## AlInCaF6 [P312], holes
HSE06 + spin-orbit coupling results
Seebeck coefficient at 300 K and a carrier concentration of 1e+18 cm⁻³: 644 μV K⁻¹
Seebeck coefficient at 300 K and a carrier concentration of 1e+19 cm⁻³: 446 μV K⁻¹
Seebeck coefficient at 300 K and a carrier concentration of 1e+20 cm⁻³: 255 μV K⁻¹
Seebeck coefficient at 300 K and a carrier concentration of 1e+21 cm⁻³: 107 μV K⁻¹

## Ba3Ge2B6O16 [P-1], holes
r2SCAN + spin-orbit coupling results
remark: The holes are so heavy that they may hop rather than move in bands, which the calculation assumes
Seebeck coefficient at 300 K and a carrier concentration of 1e+18 cm⁻³: 722 μV K⁻¹
Seebeck coefficient at 300 K and a carrier concentration of 1e+19 cm⁻³: 524 μV K⁻¹
Seebeck coefficient at 300 K and a carrier concentration of 1e+20 cm⁻³: 326 μV K⁻¹
Seebeck coefficient at 300 K and a carrier concentration of 1e+21 cm⁻³: 133 μV K⁻¹

## 4H-ZnS [P6_3mc], electrons
r2SCAN + spin-orbit coupling results
Seebeck coefficient at 300 K and a carrier concentration of 1e+20 cm⁻³: -30 μV K⁻¹

## MgCa4S5 [Immm], electrons
HSE06 + spin-orbit coupling results
Seebeck coefficient at 300 K and a carrier concentration of 1e+18 cm⁻³: -500 μV K⁻¹
Seebeck coefficient at 300 K and a carrier concentration of 1e+19 cm⁻³: -304 μV K⁻¹
Seebeck coefficient at 300 K and a carrier concentration of 1e+20 cm⁻³: -126 μV K⁻¹
Seebeck coefficient at 300 K and a carrier concentration of 1e+21 cm⁻³: -32 μV K⁻¹

## MoZrO5 [C2/c], electrons
r2SCAN + spin-orbit coupling results
Seebeck coefficient at 300 K and a carrier concentration of 1e+18 cm⁻³: -536 μV K⁻¹
Seebeck coefficient at 300 K and a carrier concentration of 1e+19 cm⁻³: -340 μV K⁻¹
Seebeck coefficient at 300 K and a carrier concentration of 1e+20 cm⁻³: -162 μV K⁻¹
Seebeck coefficient at 300 K and a carrier concentration of 1e+21 cm⁻³: -64 μV K⁻¹

## TiSi2O6 [C2/c], electrons
HSE06 + spin-orbit coupling results
remark: The electrons are so heavy that they may hop rather than move in bands, which the calculation assumes
Seebeck coefficient at 300 K and a carrier concentration of 1e+18 cm⁻³: -779 μV K⁻¹
Seebeck coefficient at 300 K and a carrier concentration of 1e+19 cm⁻³: -580 μV K⁻¹
Seebeck coefficient at 300 K and a carrier concentration of 1e+20 cm⁻³: -382 μV K⁻¹
Seebeck coefficient at 300 K and a carrier concentration of 1e+21 cm⁻³: -180 μV K⁻¹

## TiAg2BaF8 [P2/m], electrons
r2SCAN + spin-orbit coupling results
remark: The electrons are so heavy that they may hop rather than move in bands, which the calculation assumes
Seebeck coefficient at 300 K and a carrier concentration of 1e+18 cm⁻³: -712 μV K⁻¹
Seebeck coefficient at 300 K and a carrier concentration of 1e+19 cm⁻³: -514 μV K⁻¹
Seebeck coefficient at 300 K and a carrier concentration of 1e+20 cm⁻³: -317 μV K⁻¹
Seebeck coefficient at 300 K and a carrier concentration of 1e+21 cm⁻³: -135 μV K⁻¹

## TeO3 [C2/m], electrons
HSE06 + spin-orbit coupling results
Seebeck coefficient at 300 K and a carrier concentration of 1e+18 cm⁻³: -394 μV K⁻¹
Seebeck coefficient at 300 K and a carrier concentration of 1e+19 cm⁻³: -204 μV K⁻¹
Seebeck coefficient at 300 K and a carrier concentration of 1e+20 cm⁻³: -64 μV K⁻¹

## LiMoS2 [P-1], holes
r2SCAN + spin-orbit coupling results
remark: The undoped crystal's own electrons and holes change the coefficient by 10 μV/K or more up to 10¹⁹ per cm³ at 900 K, and the second set's often at heavier doping and lower temperature too. Those values hang on the gap, and on giving electrons and holes the same relaxation time. r2SCAN usually makes a gap too narrow. HSE06 gives these bands a gap of 1.59 eV
Seebeck coefficient at 300 K and a carrier concentration of 1e+18 cm⁻³: 742 μV K⁻¹
Seebeck coefficient at 300 K and a carrier concentration of 1e+19 cm⁻³: 544 μV K⁻¹
Seebeck coefficient at 300 K and a carrier concentration of 1e+20 cm⁻³: 346 μV K⁻¹
Seebeck coefficient at 300 K and a carrier concentration of 1e+21 cm⁻³: 150 μV K⁻¹

## kieserite-type MgSeO4·H2O [C2/c], holes
HSE06 + spin-orbit coupling results
Seebeck coefficient at 300 K and a carrier concentration of 1e+18 cm⁻³: 651 μV K⁻¹
Seebeck coefficient at 300 K and a carrier concentration of 1e+19 cm⁻³: 453 μV K⁻¹
Seebeck coefficient at 300 K and a carrier concentration of 1e+20 cm⁻³: 262 μV K⁻¹
Seebeck coefficient at 300 K and a carrier concentration of 1e+21 cm⁻³: 113 μV K⁻¹

## CdZnS2 [P-4m2], holes
r2SCAN + spin-orbit coupling results
Seebeck coefficient at 300 K and a carrier concentration of 1e+18 cm⁻³: 543 μV K⁻¹
Seebeck coefficient at 300 K and a carrier concentration of 1e+19 cm⁻³: 348 μV K⁻¹
Seebeck coefficient at 300 K and a carrier concentration of 1e+20 cm⁻³: 170 μV K⁻¹
Seebeck coefficient at 300 K and a carrier concentration of 1e+21 cm⁻³: 68 μV K⁻¹

## tetragonal HfSrO3 [I4/mcm], electrons
HSE06 + spin-orbit coupling results
Seebeck coefficient at 300 K and a carrier concentration of 1e+18 cm⁻³: -458 μV K⁻¹
Seebeck coefficient at 300 K and a carrier concentration of 1e+19 cm⁻³: -267 μV K⁻¹
Seebeck coefficient at 300 K and a carrier concentration of 1e+20 cm⁻³: -122 μV K⁻¹
Seebeck coefficient at 300 K and a carrier concentration of 1e+21 cm⁻³: -41 μV K⁻¹

## MgCa3O4 [Pmmm], holes
r2SCAN + spin-orbit coupling results
Seebeck coefficient at 300 K and a carrier concentration of 1e+18 cm⁻³: 643 μV K⁻¹
Seebeck coefficient at 300 K and a carrier concentration of 1e+19 cm⁻³: 446 μV K⁻¹
Seebeck coefficient at 300 K and a carrier concentration of 1e+20 cm⁻³: 258 μV K⁻¹
Seebeck coefficient at 300 K and a carrier concentration of 1e+21 cm⁻³: 106 μV K⁻¹

## OsSi2 [C2/m], electrons
HSE06 + spin-orbit coupling results
Seebeck coefficient at 300 K and a carrier concentration of 1e+18 cm⁻³: -304 μV K⁻¹
Seebeck coefficient at 300 K and a carrier concentration of 1e+19 cm⁻³: -308 μV K⁻¹
Seebeck coefficient at 300 K and a carrier concentration of 1e+20 cm⁻³: -131 μV K⁻¹
Seebeck coefficient at 300 K and a carrier concentration of 1e+21 cm⁻³: -32 μV K⁻¹

## ScY3S6 [P2_1/m], holes
HSE06 + spin-orbit coupling results
Seebeck coefficient at 300 K and a carrier concentration of 1e+18 cm⁻³: 492 μV K⁻¹
Seebeck coefficient at 300 K and a carrier concentration of 1e+19 cm⁻³: 296 μV K⁻¹
Seebeck coefficient at 300 K and a carrier concentration of 1e+20 cm⁻³: 118 μV K⁻¹

## BiYCa2O6 [R3], electrons
r2SCAN + spin-orbit coupling results
Seebeck coefficient at 300 K and a carrier concentration of 1e+18 cm⁻³: -464 μV K⁻¹
Seebeck coefficient at 300 K and a carrier concentration of 1e+19 cm⁻³: -272 μV K⁻¹
Seebeck coefficient at 300 K and a carrier concentration of 1e+20 cm⁻³: -137 μV K⁻¹
Seebeck coefficient at 300 K and a carrier concentration of 1e+21 cm⁻³: -70 μV K⁻¹

## PbS [Cmcm], holes
r2SCAN + spin-orbit coupling results
remark: The undoped crystal's own electrons and holes change the coefficient by 10 μV/K or more up to 10¹⁸ per cm³ at 900 K, and the second set's often at heavier doping and lower temperature too. Those values hang on the gap, and on giving electrons and holes the same relaxation time. r2SCAN usually makes a gap too narrow. HSE06 gives these bands a gap of 1.29 eV
Seebeck coefficient at 300 K and a carrier concentration of 1e+18 cm⁻³: 454 μV K⁻¹
Seebeck coefficient at 300 K and a carrier concentration of 1e+19 cm⁻³: 266 μV K⁻¹
Seebeck coefficient at 300 K and a carrier concentration of 1e+20 cm⁻³: 126 μV K⁻¹
Seebeck coefficient at 300 K and a carrier concentration of 1e+21 cm⁻³: 35 μV K⁻¹

## Ge4SeS3 [P-1], holes
HSE06 + spin-orbit coupling results
Seebeck coefficient at 300 K and a carrier concentration of 1e+18 cm⁻³: 518 μV K⁻¹
Seebeck coefficient at 300 K and a carrier concentration of 1e+19 cm⁻³: 322 μV K⁻¹
Seebeck coefficient at 300 K and a carrier concentration of 1e+20 cm⁻³: 149 μV K⁻¹
Seebeck coefficient at 300 K and a carrier concentration of 1e+21 cm⁻³: 62 μV K⁻¹

## BeCd4Te5 [I-4], holes
HSE06 + spin-orbit coupling results
Seebeck coefficient at 300 K and a carrier concentration of 1e+18 cm⁻³: 465 μV K⁻¹
Seebeck coefficient at 300 K and a carrier concentration of 1e+19 cm⁻³: 271 μV K⁻¹
Seebeck coefficient at 300 K and a carrier concentration of 1e+20 cm⁻³: 106 μV K⁻¹
Seebeck coefficient at 300 K and a carrier concentration of 1e+21 cm⁻³: 31 μV K⁻¹

## mohite (SnCu2S3), electrons
HSE06 + spin-orbit coupling results
Seebeck coefficient at 300 K and a carrier concentration of 1e+18 cm⁻³: -221 μV K⁻¹
Seebeck coefficient at 300 K and a carrier concentration of 1e+19 cm⁻³: -85 μV K⁻¹
Seebeck coefficient at 300 K and a carrier concentration of 1e+20 cm⁻³: -28 μV K⁻¹

## Tl2CS3 [C2/c], electrons
HSE06 + spin-orbit coupling results
Seebeck coefficient at 300 K and a carrier concentration of 1e+18 cm⁻³: -556 μV K⁻¹
Seebeck coefficient at 300 K and a carrier concentration of 1e+19 cm⁻³: -360 μV K⁻¹
Seebeck coefficient at 300 K and a carrier concentration of 1e+20 cm⁻³: -175 μV K⁻¹
Seebeck coefficient at 300 K and a carrier concentration of 1e+21 cm⁻³: -56 μV K⁻¹

## Ga2TeSe2 [Cc], holes
HSE06 + spin-orbit coupling results
Seebeck coefficient at 300 K and a carrier concentration of 1e+18 cm⁻³: 448 μV K⁻¹
Seebeck coefficient at 300 K and a carrier concentration of 1e+19 cm⁻³: 258 μV K⁻¹
Seebeck coefficient at 300 K and a carrier concentration of 1e+20 cm⁻³: 107 μV K⁻¹
Seebeck coefficient at 300 K and a carrier concentration of 1e+21 cm⁻³: 42 μV K⁻¹

## Ba2PN3 [P-1], electrons
HSE06 + spin-orbit coupling results
Seebeck coefficient at 300 K and a carrier concentration of 1e+18 cm⁻³: -526 μV K⁻¹
Seebeck coefficient at 300 K and a carrier concentration of 1e+19 cm⁻³: -332 μV K⁻¹
Seebeck coefficient at 300 K and a carrier concentration of 1e+20 cm⁻³: -160 μV K⁻¹
Seebeck coefficient at 300 K and a carrier concentration of 1e+21 cm⁻³: -49 μV K⁻¹

## orthorhombic GeS2 [Fdd2], holes
HSE06 + spin-orbit coupling results
remark: The holes are so heavy that they may hop rather than move in bands, which the calculation assumes
Seebeck coefficient at 300 K and a carrier concentration of 1e+18 cm⁻³: 763 μV K⁻¹
Seebeck coefficient at 300 K and a carrier concentration of 1e+19 cm⁻³: 564 μV K⁻¹
Seebeck coefficient at 300 K and a carrier concentration of 1e+20 cm⁻³: 368 μV K⁻¹
Seebeck coefficient at 300 K and a carrier concentration of 1e+21 cm⁻³: 180 μV K⁻¹

## In2Cu2SeS3 [C2], electrons
r2SCAN + spin-orbit coupling results
remark: The undoped crystal's own electrons and holes change the coefficient by 10 μV/K or more up to 10¹⁸ per cm³ at 600 K and up to 10¹⁹ at 900 K, and the second set's often at heavier doping and lower temperature too. Those values hang on the gap, and on giving electrons and holes the same relaxation time. r2SCAN usually makes a gap too narrow. HSE06 gives these bands a gap of 1.09 eV
Seebeck coefficient at 300 K and a carrier concentration of 1e+18 cm⁻³: -178 μV K⁻¹
Seebeck coefficient at 300 K and a carrier concentration of 1e+19 cm⁻³: -63 μV K⁻¹
Seebeck coefficient at 300 K and a carrier concentration of 1e+20 cm⁻³: -24 μV K⁻¹

## YbB6 [Pm-3m], electrons
r2SCAN + spin-orbit coupling results
remark: The undoped crystal's own electrons and holes change the coefficient by 10 μV/K or more up to 10²¹ per cm³ at 300 K, up to 10²¹ at 600 K and up to 10²¹ at 900 K, and the second set's often at heavier doping and lower temperature too. Those values hang on the gap, and on giving electrons and holes the same relaxation time. r2SCAN usually makes a gap too narrow
Seebeck coefficient at 300 K and a carrier concentration of 1e+18 cm⁻³: -121 μV K⁻¹
Seebeck coefficient at 300 K and a carrier concentration of 1e+19 cm⁻³: -120 μV K⁻¹
Seebeck coefficient at 300 K and a carrier concentration of 1e+20 cm⁻³: -118 μV K⁻¹
Seebeck coefficient at 300 K and a carrier concentration of 1e+21 cm⁻³: -90 μV K⁻¹

## Ca3SrS4 [Cmmm], electrons
r2SCAN + spin-orbit coupling results
Seebeck coefficient at 300 K and a carrier concentration of 1e+18 cm⁻³: -502 μV K⁻¹
Seebeck coefficient at 300 K and a carrier concentration of 1e+19 cm⁻³: -306 μV K⁻¹
Seebeck coefficient at 300 K and a carrier concentration of 1e+20 cm⁻³: -130 μV K⁻¹
Seebeck coefficient at 300 K and a carrier concentration of 1e+21 cm⁻³: -33 μV K⁻¹

## Ca3C3Se [P-6m2], holes
r2SCAN + spin-orbit coupling results
Seebeck coefficient at 300 K and a carrier concentration of 1e+18 cm⁻³: 486 μV K⁻¹
Seebeck coefficient at 300 K and a carrier concentration of 1e+19 cm⁻³: 294 μV K⁻¹
Seebeck coefficient at 300 K and a carrier concentration of 1e+20 cm⁻³: 138 μV K⁻¹
Seebeck coefficient at 300 K and a carrier concentration of 1e+21 cm⁻³: 39 μV K⁻¹

## Cu2BeGeS4 [I-42m], holes
r2SCAN + spin-orbit coupling results
remark: The undoped crystal's own electrons and holes change the coefficient by 10 μV/K or more up to 10¹⁸ per cm³ at 600 K and up to 10¹⁹ at 900 K, and the second set's often at heavier doping and lower temperature too. Those values, of which some even have their sign reversed, hang on the gap, and on giving electrons and holes the same relaxation time. r2SCAN usually makes a gap too narrow. HSE06 gives these bands a gap of 1.53 eV
Seebeck coefficient at 300 K and a carrier concentration of 1e+18 cm⁻³: 542 μV K⁻¹
Seebeck coefficient at 300 K and a carrier concentration of 1e+19 cm⁻³: 346 μV K⁻¹
Seebeck coefficient at 300 K and a carrier concentration of 1e+20 cm⁻³: 165 μV K⁻¹
Seebeck coefficient at 300 K and a carrier concentration of 1e+21 cm⁻³: 54 μV K⁻¹

## TiSrO3 [Imma], holes
r2SCAN + spin-orbit coupling results
Seebeck coefficient at 300 K and a carrier concentration of 1e+18 cm⁻³: 731 μV K⁻¹
Seebeck coefficient at 300 K and a carrier concentration of 1e+19 cm⁻³: 534 μV K⁻¹
Seebeck coefficient at 300 K and a carrier concentration of 1e+20 cm⁻³: 339 μV K⁻¹
Seebeck coefficient at 300 K and a carrier concentration of 1e+21 cm⁻³: 161 μV K⁻¹

## PdRb2C2 [P-3m1], electrons
r2SCAN + spin-orbit coupling results
Seebeck coefficient at 300 K and a carrier concentration of 1e+18 cm⁻³: -514 μV K⁻¹
Seebeck coefficient at 300 K and a carrier concentration of 1e+19 cm⁻³: -318 μV K⁻¹
Seebeck coefficient at 300 K and a carrier concentration of 1e+20 cm⁻³: -140 μV K⁻¹
Seebeck coefficient at 300 K and a carrier concentration of 1e+21 cm⁻³: -39 μV K⁻¹

## SnZn2SiP4 [I-4], electrons
HSE06 + spin-orbit coupling results
Seebeck coefficient at 300 K and a carrier concentration of 1e+18 cm⁻³: -410 μV K⁻¹
Seebeck coefficient at 300 K and a carrier concentration of 1e+19 cm⁻³: -223 μV K⁻¹
Seebeck coefficient at 300 K and a carrier concentration of 1e+20 cm⁻³: -104 μV K⁻¹
Seebeck coefficient at 300 K and a carrier concentration of 1e+21 cm⁻³: -52 μV K⁻¹